With r²SCAN with HSE06 band edges, we obtain for Al replacing Be in lithium beryllium phosphide LiBeP [#129] (growth conditions most conducive to defect formation) an energy of formation for net charge +1 with the electron chemical potential at the VBM of 0.08 eV and an energy of formation for net charge 0 with the electron chemical potential at the VBM of 1.83 eV.
Calculations on Mg7 Se5 Te2 [#160] with SCAN yield a me* of 0.21 m_0.
Calculations on the lanthanum molybdenum oxide La₂MoO₅ [#83] with r²SCAN+U yield a cell volume per atom of 15.3 Å³/atom.
Calculations on LiMnI4 [P2/m] with PBEsol+SOC yield a calculated band gap of 0.00 eV.
With r²SCAN, we obtain for the Mg-Pd-Al compound MgPdAl₃ [#62] a volume-normalized absorption cross section of a small nanosphere in water (400–700 nm) of 11 μm²/μm³ and a volume-normalized absorption cross section of a small nanosphere in water (700–1350 nm) of 3.2 μm²/μm³.
Calculations on the Pd-Pt-Ag compound Pd₄Pt₁₅Ag [#123] with r²SCAN yield a bare plasma frequency ωpl of 5.80 eV, a root-mean-square Fermi velocity of 3.58 ×10⁵ m/s, a ρ·λ of 6.30 ×10⁻¹⁶ Ω m², a minimum unscreened plasma frequency of 5.33 eV, a maximum plasma frequency of 6.02 eV and a best-axis ρλ of 5.71 ×10⁻¹⁶ Ω m².
Calculations on interstitial Se in zinc indium selenide Zn₃In₂Se₆ [#146] with r²SCAN+rVV10 with HSE06 band edges yield a (+/0) thermodynamic transition level above the valence band edge of 0.58 eV and a (+/0) thermodynamic transition level below the conduction band edge of 1.30 eV.
Calculations on VO(H2PO2)2·H2O [C2/c] with HSE yield a maximum magnitude of the atomic-sphere moment μ(V) of 0.72 μB and a maximum magnitude of the atomic-sphere moment μ(O) of 0.12 μB.
Calculations on As1 F1 O2 Pb1 [#63] with r²SCAN yield an E(VB) − E(VB−1) of 1.32 eV.
With r²SCAN, we obtain for Bi6HfO8(PO4)2 [C2] a zz component of the Hf electric-field-gradient tensor in its principal axis system of -27.4 ×10²¹ V/m², an EFG asymmetry (Hf) of 0.28, a magnitude of the Hf quadrupole coupling constant of 2233 MHz, a position of the highest-frequency peak in the hafnium NQR spectrum of 475 MHz, a zz component of the P electric-field-gradient tensor in its principal axis system of -4.44 ×10²¹ V/m² and an EFG asymmetry (P) of 0.63.
With r²SCAN with HSE06 band edges, we obtain for Ga on the Zn site in defect chalcopyrite zinc selenogallate an unpaired-electron count n_unp at a net charge of +1 of 0.00, an unpaired-electron count n_unp at a net charge of 0 of 1 and an unpaired-electron count n_unp at a net charge of -1 of 0.00.
With HSE, we obtain for the yttrium scandium aluminum nitride YSc₆AlN₈ [#65] a mass density of 4.553 g cm⁻³, an average nearest-neighbour interatomic distance of 2.192 angstrom, an a-axis lattice constant of 6.327 angstrom, a length of lattice vector b of 9.047 angstrom, a c-axis lattice parameter of 6.341 angstrom and an average of the 6 shortest interatomic distances from the Al site of 2.167 angstrom.